Computed values

| formula | symmetry | theory | result |
|---|---|---|---|
| Co3Ni | Pmm2, #25 | r2SCAN | local magnetic moment on Ni 0.78 Bohr magnetons |
| RbInPaCl6 | P-31c, #163 | r2SCAN+rVV10 | local magnetic moment on Pa 0.93 Bohr magnetons |
| Y3FeO6 | Cmc2_1, #36 | r2SCAN+U | local magnetic moment on Fe 3.73 Bohr magnetons |
| TaMnPd6 | P4/mmm, #123 | r2SCAN | local magnetic moment on Mn 4.28 Bohr magnetons |
| Cs3Am2Cl8 | P-1, #2 | r2SCAN+rVV10 | local magnetic moment on Am 6.13 Bohr magnetons |
| Y6AlSb2 | P-62m | r2SCAN+rVV10 | local magnetic moment on Al -0.08 Bohr magnetons |
| Ba2AmTaO6 | C2/m, #12 | r2SCAN | local magnetic moment on Am 5.35 Bohr magnetons |
| VCo2Pt6 | C2/m, #12 | r2SCAN | local magnetic moment on V -1.37 Bohr magnetons; local magnetic moment on Co 2.11 Bohr magnetons |